DFT results

compound & space group & system & theory & remark & result \\
\hline
ZrInSeS & R3m & - & DFT-PBEsol & - & lowest zone-centre optic mode frequency (negative when imaginary) 22.93 cm⁻¹ \\
β-BeO & - & Li replacing Be (Li_Be) & r²SCAN with HSE06 band edges & further charges may be stable & unpaired-spin count for q = 0 1; unpaired-spin count for q = -1 0.00 \\
potassium cobalt neptunium chloride (KCoNpCl₆) & P312 & - & r²SCAN+U+rVV10 & - & energy separation to the next valence band of the same spin 0.05 eV \\
CuAlTeS & Cc & mobile electrons & HSE06+SOC & - & Seebeck coefficient (1e+18 cm⁻³ doping, 300 K) -427 μV/K; Seebeck coefficient (1e+19 cm⁻³ doping, 300 K) -259 μV/K; Seebeck coefficient (1e+20 cm⁻³ doping, 300 K) -122 μV/K; Seebeck coefficient (1e+21 cm⁻³ doping, 300 K) -34 μV/K \\
MgAl₂GeN₄ & Pm & S replacing N (S_N) (next to 1 Al, 1 Ge and 2 Mg), on 1 of 16 sublattice sites & MACE-MPA-0 (machine-learned potential) & - & energy of substitution 2.08 eV \\
silver indium gallium selenide (Ag₃InGa₂Se₆) & I4̄ & - & r²SCAN and r²SCAN+rVV10 & - & ε(0) 10.7 \\
InGa3N3Sb & Pm & - & DFT-PBEsol & - & lowest zone-centre optic mode frequency (negative when imaginary) 54.51 cm⁻¹ \\
rhodonite (MnSiO3) & P-1 & (1-11) surface, ending in O (out of MnO2) over Mn (out of MnSiO2), O (out of MnO), Mn (out of MnO), SiO2 (out of MnSiO2), O, MnO (out of MnO2) and MnSiO, from the bulk band edges & r²SCAN+U & - & surface electron affinity 2.53 eV \\